Calculated properties

Hf8C4N3 (space group C2/m, #12) by r²SCAN => calculated band gap 0.00 eV
La2SiO4(CN2) (space group P21/c, #14) by r²SCAN => mean on site force constant (La) 168 N/m, mean on site force constant (Si) 768 N/m, mean on site force constant (C) 869 N/m, mean on site force constant (O) 265 N/m, mean on site force constant (N) 481 N/m
Li2HfO3 (lithium hafnate) (space group C2/c, #15), Va_O center, 8f site at (0.23, 0.42, 0.51), most favorable growth conditions for the defect by r2SCAN with HSE06 band edges => formation energy with Fermi level at valence band top (charge +2) -6.94 eV, formation energy with Fermi level at valence band top (charge +1) -3.25 eV, formation energy with Fermi level at valence band top (charge 0) 1.32 eV, formation energy with Fermi level at valence band top (charge -1) 7.20 eV, formation energy with Fermi level at valence band top (charge -2) 13.12 eV
Th3Sb4 (space group I-43d, #220), calculated at 300 K by r2SCAN+rVV10 => lattice thermal conductivity 3.2 W/(m K), isotopically pure lattice thermal conductivity 3.2 W/(m K), lattice thermal conductivity in 100 nm grains 2.2 W/(m K), lattice thermal diffusivity 2.3 mm²/s, isochoric heat capacity 1.35 MJ/(m³ K), heat capacity weighted anharmonic linewidth percent of frequency 0.61; vs experiment: thermal conductivity 7.48 W/(m K)
BiTeF (space group P63mc, #186) by LDA (remark: doubtful) => electron effective mass 0.27 electron masses
Cu2HfTe2S (space group C2/m, #12), N_Te center, 4i, frac. coords. 0.07 0 0.79, growth conditions minimizing the defect's E_form by r2SCAN with HSE06 band edges => formation energy with Fermi level at valence band top (charge 0) 1.84 eV, formation energy with Fermi level at valence band top (charge -1) 1.85 eV
BaMg5As4 (space group P-3m1, #164), Cr_Mg center, Wyckoff 2d, x = 1/3, y = 2/3, z = 0.21 by r2SCAN with HSE06 band edges => emission width at 300 K (hole capture at charge -1) 0.29 eV
Hf3Ti2In3 (space group P63/mcm, #193) by HSE => formation energy -0.19 eV per atom
Mg3Cu2 (space group P-3m1, #164), lattice parameters set to Mg3Zn2 values by GGA-PBEsol => resistivity times mean free path, ρλ (along c) 7.941 10⁻¹⁶ Ω m²
Sr2Ga5Ge3 (space group P-4m2, #115) by r²SCAN => bulk modulus 57 GPa
Cs3LiTi7O16 (space group P1, #1), O_i center, in the growth limit that most favours this defect by r2SCAN with HSE06 band edges => formation energy with Fermi level at valence band top (charge +2) -0.44 eV, formation energy with Fermi level at valence band top (charge +1) 0.35 eV, formation energy with Fermi level at valence band top (charge 0) 1.84 eV, formation energy with Fermi level at valence band top (charge -1) 4.74 eV, formation energy with Fermi level at valence band top (charge -2) 6.60 eV
CsPtF6 (space group R-3m) by r²SCAN => site moments (Pt) 0.40 μB, site moments (F) 0.07 μB
Lu(SH)S (space group Cmc21, #36) by r2SCAN+rVV10 => energy above hull 27 meV/atom, cohesive energy 4.77 eV/atom, density 4.61 g/cm³
LaNpCl6 (space group P-6, #174), 237Np Mössbauer spectrum by r²SCAN => isomer shift against NpAl2 (Np) 35 mm/s
TiNbMn (space group Imma, #74) by r²SCAN => wavelength (dip in reflectance) 440 nm, reflectance (dip in reflectance) 53 %
YbNi4Ga (space group Cmmm, #65) by r²SCAN => states at Fermi level with spin-orbit coupling 1.33 per eV per atom